1. fluorite-type NbH2 (Fm-3m): DFT (LDA) density of states within about 0.4 eV of the Fermi level 0.337 states/eV per atom
2. Ag2CuSn (#156), at 4 GPa: DFT-PBEsol (remark: doubtful) density of states within about 0.4 eV of the Fermi level 0.335 states/eV per atom
3. AlInGa2N2As2 (#25), 2 + 2 superlattice: SCAN density of states within about 0.4 eV of the Fermi level 0.118 states/eV per atom
4. AuCu5Sn6 (#12), +1% uniaxial strain along [100]: DFT-PBE density of states within about 0.4 eV of the Fermi level 0.360 states/eV per atom, energy relative to the unstrained cell 0.451 meV/atom, uniaxial stress, positive in tension 0.655 GPa
5. AlRh (#166): DFT (LDA) density of states within about 0.4 eV of the Fermi level 0.338 states/eV per atom
6. Ni4GaAl3 (P4/mmm): SCAN density of states within about 0.4 eV of the Fermi level 0.417 states/eV per atom
7. TiMo2NbS8 (P3m1): vdW-DF-cx density of states within about 0.4 eV of the Fermi level 0.305 states/eV per atom
8. SrLaBi (#44): vdW-DF density of states within about 0.4 eV of the Fermi level 1.095 states/eV per atom
9. Au3Ag4In5 (#8), -1.5% biaxial strain in the (010) plane: DFT-PBEsol density of states within about 0.4 eV of the Fermi level 0.281 states/eV per atom, mean in-plane stress, positive in tension -2.343 GPa
10. Ti4C3N (#221): DFT-PBEsol density of states within about 0.4 eV of the Fermi level 0.228 states/eV per atom, shear modulus (Hill average) 207.1 GPa, Young's modulus (Hill average) 496.9 GPa, highest zone-centre vibration of the computed cell 604.9 cm⁻¹, energy of mixing from TiC and TiN in the Fm-3m structure -33.53 meV/atom, Poisson's ratio (Hill average) 0.200
11. CoAg (#123): RPBE density of states within about 0.4 eV of the Fermi level 1.016 states/eV per atom, spin polarisation near the Fermi level -72.79 %, largest spin moment on one atom 1.814 μB
12. TiTaAlC (#186): rev-vdW-DF2 density of states within about 0.4 eV of the Fermi level 0.348 states/eV per atom
13. Ba2YCu3O8 (#123), Cs dopant on a Ba site, 1 in 4: DFT-r2SCAN density of states within about 0.4 eV of the Fermi level 0.541 states/eV per atom
14. MoCrTe4 (#187), neutral Cr vacancy defect, 24-atom cell: DFT (LDA) density of states within about 0.4 eV of the Fermi level 0.584 states/eV per atom, net spin moment of the cell 0.000 μB, largest spin moment on one atom 0.000 μB
15. MoSTe (F-43m): DFT-PBEsol density of states within about 0.4 eV of the Fermi level 0.649 states/eV per atom
16. BeAl2Rh3 (#164): DFT (LDA) density of states within about 0.4 eV of the Fermi level 0.189 states/eV per atom, energy of mixing from BeRh and AlRh in the Pm-3m structure -23.05 meV/atom
17. TaTiC2 (#123), 1 + 1 superlattice: DFT-PBE (remark: doubtful) density of states within about 0.4 eV of the Fermi level 0.298 states/eV per atom
18. TaTiAl2 (#123), 2 + 2 superlattice: DFT-PBEsol density of states within about 0.4 eV of the Fermi level 0.648 states/eV per atom
19. Ag5SnPbO6 (#149), -2.25% uniaxial strain along [11-20]: DFT-r2SCAN density of states within about 0.4 eV of the Fermi level 0.116 states/eV per atom
20. CsCl-type MgAu: PBE+D3 density of states within about 0.4 eV of the Fermi level 0.280 states/eV per atom
21. BH3 (#221): PBEsol+SOC density of states within about 0.4 eV of the Fermi level 0.083 states/eV per atom
22. purple gold (AuAl2): DFT-PBEsol density of states within about 0.4 eV of the Fermi level 0.302 states/eV per atom, shear modulus (Hill average) 40.21 GPa, Young's modulus (Hill average) 108.0 GPa, elastic constant C11 153.6 GPa, elastic constant C12 95.68 GPa, elastic constant C44 50.09 GPa
23. NaTl-type LiAl: DFT-PBEsol density of states within about 0.4 eV of the Fermi level 0.183 states/eV per atom, Drude plasma energy (mean over directions) 3.056 eV, resistivity times mean free path, ρλ (mean over directions) 30.49 10⁻¹⁶ Ω m²
24. CoNiSi2 (#26), As dopant on a Si site (next to 4 Co, 2 Ni and 2 Si), 1 in 16: DFT-PBEsol density of states within about 0.4 eV of the Fermi level 0.340 states/eV per atom
25. Ga4Se3Te3 (#8): r²SCAN+D3(BJ) density of states within about 0.4 eV of the Fermi level 0.218 states/eV per atom
26. Li3Au2F5 (Immm): DFT-PBEsol density of states within about 0.4 eV of the Fermi level 0.243 states/eV per atom
27. LiZn3 (#194): DFT-PBE (remark: doubtful) density of states within about 0.4 eV of the Fermi level 0.260 states/eV per atom
28. V6BiSb3 (R3m): DFT-PBEsol density of states within about 0.4 eV of the Fermi level 0.870 states/eV per atom
29. TaNbAl6 (Cmmm): DFT-PBE density of states within about 0.4 eV of the Fermi level 0.175 states/eV per atom, shear modulus (Hill average) 104.8 GPa, Young's modulus (Hill average) 247.8 GPa, energy of mixing from TaAl3 and NbAl3 in the I4/mmm structure -1.037 meV/atom, Poisson's ratio (Hill average) 0.182, longitudinal speed of sound in a polycrystal 6.896 km/s
30. CuGaAl (#216), neutral Cu on the Ga site, 24-atom cell: DFT-r2SCAN density of states within about 0.4 eV of the Fermi level 0.278 states/eV per atom
31. Nb2MoN3 (#187): RPBE density of states within about 0.4 eV of the Fermi level 0.357 states/eV per atom
32. ZrAl3 (#12), Ge dopant on an Al site (site 3 of 3), 1 in 24: DFT-PBEsol density of states within about 0.4 eV of the Fermi level 0.272 states/eV per atom